Bi2 Pb3 Te6 (space group R-3m, #166) | r2SCAN+rVV10 | occupation n_5s per Te atom 1.8 | Te 5s-band center vs. VBM (occupied states) -10.77 eV | occupation n_5p per Te atom 4.4 | Te 5p-band center vs. VBM (occupied states) -2.20 eV
SrV2TeO8 (space group C2/m) | DFT-r2SCAN | electron band mass 1.20 m_e
LiNbO3-type MgTiO3 (space group R3c), interstitial H | DD-RSH-CAM | ε(+/0) − E$_{v}$ 4.62 eV | E$_{c}$ − ε(+/0) 1.83 eV | ε(0/-) − E$_{v}$ 6.07 eV | E$_{c}$ − ε(0/-) 0.38 eV
monoclinic HfO$_{2}$, In$_{\mathrm{Hf}}$-La$_{\mathrm{Hf}}$ associate | DFT-r2SCAN (remark: the host may rearrange around In_Hf–La_Hf(0)) | ε(0/2-) − E$_{v}$ 0.52 eV
Ca6 Mg1 Zn1 (space group I4/mmm, #139) | DFT-r2SCAN | ρλ product along the least favorable axis 16.9 ×10⁻¹⁶ Ω m²
Ba1 N1 Nd3 (space group Pm-3m, #221) | DFT-r2SCAN | ΔH$_{f}$ -0.42 eV atom⁻¹
ZnMnP2O7 (space group P-1) | r2SCAN+U | electron density-of-states effective mass 0.46 m_e | effective DOS N$_{c}$ (T = 300 K) 8e+18 cm^-3 | spacing of the two lowest conduction bands in the spin channel of the CBM 1.05 eV | effective hole mass 16 m_e | effective hole mass for density of states calculations 13 m_e | N$_{V}$ (300 K) 1.2e+21 cm^-3
Hg1 Se2 Te2 Zn3 (space group Cm, #8) | Stillinger-Weber (force field) | Hill-averaged shear modulus G$_{H}$ 24.94 GPa | polycrystalline Young's modulus (Hill) 65.96 GPa | Γ-point frequency of the computational cell's topmost phonon branch 308.4 cm^-1 | mixing enthalpy with respect to I-42m Hg$_{2}$SeTe and I-42m Zn$_{2}$SeTe 7.460 meV atom⁻¹ | Hill-averaged Poisson ratio 0.322 | longitudinal sound velocity v$_{l}$ (polycrystalline) 3.893 km/s
Cu1 Ga2 Ti6 (space group P-62m, #189) | MACE-MPA-0 (machine-learned potential) | Hill-averaged shear modulus G$_{H}$ 40.47 GPa | polycrystalline Young's modulus (Hill) 108.3 GPa | elastic constant C$_{11}$ 171.3 GPa | elastic constant C$_{12}$ 93.38 GPa | elastic constant C$_{13}$ 93.19 GPa | elastic constant C$_{33}$ 119.9 GPa
CaIn2TiO6 (space group R3) | G0W0+BSE | index of refraction n at a wavelength of 589 nm accounting for electron-hole attraction 2.219
Fe-langasite Sr$_{3}$Fe$_{3}$NbSi$_{2}$O$_{14}$ | r2SCAN+U | strontium phonon band centre 128 cm^-1 | iron phonon band centre 266 cm^-1 | niobium phonon band centre 235 cm^-1 | silicon phonon band centre 576 cm^-1 | oxygen phonon band centre 447 cm^-1
Cm$_{2}$Sn$_{2}$O$_{7}$ (space group Fd-3m, #227) | DFT-r2SCAN | abs(m$_{s}$) on Cm (SOC) 6.17 Bohr magnetons
Cs1 Er1 Se3 Zn1 (space group Cmcm, #63), V$_{\mathrm{Se}}$ center, 8f site at (0, 0.38, 0.56) | r2SCAN+rVV10 with HSE06 band edges (remark: further charges may be stable) | unpaired-electron count n$_{unp}$ at a net charge of +2 0.00 | unpaired-electron count n$_{unp}$ at a net charge of +1 1 | unpaired-electron count n$_{unp}$ at a net charge of 0 0.00
Cu1 S3 Ta1 (space group Pnma, #62) | DFT-r2SCAN | r2SCAN-BTE κ$_{l}$ ∥ a at 300 K 3.82 W/m·K | κ$_{lat}$,b (300 K, BTE, r2SCAN) 15.08 W/m·K | r2SCAN BTE lattice thermal conductivity along c at 300 K 3.95 W/m·K | thermal-conductivity-weighted median phonon mean free path at 300 K from r2SCAN BTE calculations 97.3 nm | average lattice thermal conductivity κ$_{L}$ at 300 K without isotope scattering (Boltzmann transport equation, r2SCAN) 7.65 W/m·K | relative weight of four-phonon processes in the scattering of heat-conducting phonons at 300 K (r2SCAN Boltzmann transport) 5.6 %
P-3m1 SrMg2As2(10-11) on I222 Ag2BaSnS4(010) | r2SCAN+rVV10 | ideal work of separation (W$_{sep}$) 0.40 J/m^2 | minimum atom–atom distance between film and substrate 2.55 angstrom | interface dipole potential -0.36 eV
K1 Rb2 Se4 U1 (space group P2/m, #10) | r2SCAN+rVV10 | spacing between the uppermost valence band and the next one of like spin 0.16 eV
In1 La1 O1 Sr2 (space group P4/mmm, #123) | r2SCAN+rVV10 | PDOS(E$_{F}$) of strontium 4d orbitals per eV per atom of Sr 0.16 | PDOS(E$_{F}$) of lanthanum 5d orbitals per eV per atom of La 0.29 | PDOS(E$_{F}$) of lanthanum 4f orbitals per eV per atom of La 0.020 | PDOS(E$_{F}$) of indium 5s orbitals per eV per atom of In 0.001 | PDOS(E$_{F}$) of indium 5p orbitals per eV per atom of In 0.093 | PDOS(E$_{F}$) of oxygen 2p orbitals per eV per atom of O 0.002
S3 Se1 W2 (space group Pbcm, #57) | r2SCAN+rVV10 | ΔH$_{f}$ -0.84 eV atom⁻¹
ScPdCuNi3 (space group R3m) | DFT-HSE06 | average DOS within approximately ±0.4 eV of the Fermi level 0.508 states/eV per atom
Ag1 In1 Mg2 S4 (space group I-42m, #121) | DFT-r2SCAN (remark: without LO-TO splitting) | top zone-centre optical mode 344 cm^-1
Bi1 Ni3 S2 Tl1 (space group R-3m, #166) | DFT-r2SCAN | net magnetization 0.00 μB/atom
I3 Rb1 (space group Pnma, #62), O$_{\mathrm{I}}$ center, Wyckoff position 4c at (0.34, 0.25, 0.35), chemical potentials set by the host's decomposition phases | r2SCAN+rVV10 with HSE06 band edges | formation energy (E$_{F}$ = E$_{g}$/2) 1.97 eV
F6 Hg2 Ru1 (space group C2/m, #12) | r2SCAN+rVV10 | electronic density of states N(E$_{F}$) with SO coupling 0.20 per eV per atom
BiVO4 (space group Cmcm) | PET-MAD-S 1.6 (machine-learned potential) | Hill-averaged shear modulus G$_{H}$ 29.41 GPa | polycrystalline Young's modulus (Hill) 75.98 GPa | Hill-averaged Poisson ratio 0.292 | longitudinal sound velocity v$_{l}$ (polycrystalline) 4.239 km/s | shear sound speed (polycrystalline) 2.298 km/s | Debye temperature (elastic) 302.3 K
C3 Ga5 N1 (space group P6$_{3}$mc, #186), lattice fixed to that of Al$_{5}$C$_{3}$N | HISS | calculated band gap 1.91 eV
HgCd2ZnTe4 (space group I-4) | PET-MAD-S 1.6 (machine-learned potential) | lowest zone-center optical phonon frequency (negative if imaginary) 34.64 cm^-1 | average κ$_{L}$ at 300 K 1.937 W/m·K | lattice thermal conductivity κ$_{⊥}$ (normal to c) at 300 K 2.038 W/m·K | lattice thermal conductivity parallel to c (300 K) 1.733 W/m·K | orientation-averaged phonon thermal conductivity at 300 K for isotopically pure material 1.947 W/m·K
Sc2SbBi (space group Pbcm), (010) surface, 10.8 Å film | DFT-HSE06 (remark: doubtful: it includes the strain energy of another functional's geometry) | surface energy σ 0.88 J/m^2
V$_{3}$Si(100) [Pm-3n]/PbSe(100) [Fm-3m] interface | r2SCAN+rVV10 (remark: this method failed a lab check: work of separation) | ideal work of separation (W$_{sep}$) 1.96 J/m^2
Mn1 Pd7 (space group Fm-3m, #225) | DFT-r2SCAN | site-projected magnetic moment of Mn 4.27 Bohr magnetons
C4 Hf1 Sc2 Ta1 (space group P2/m, #10) | DFT-r2SCAN | ε′(633 nm) -0.75 | imaginary part of the dielectric constant at a wavelength of 633 nm 11
Be2 F8 Ga1 Na1 (space group C2/m, #12) | DFT-r2SCAN | electron density-of-states effective mass 0.74 m_e | effective DOS N$_{c}$ (T = 300 K) 1.6e+19 cm^-3 | ΔE to next CB 3.08 eV | effective hole mass 7.3 m_e | effective hole mass for density of states calculations 12 m_e | N$_{V}$ (300 K) 1e+21 cm^-3
Mg2Ti3O8 (space group P63mc), interstitial Mg, in the growth that favours it most | r2SCAN with HSE06 band edges (remark: further charges may be stable) | defect formation energy of the +2 charge state for E$_{F}$ at the valence band edge -6.79 eV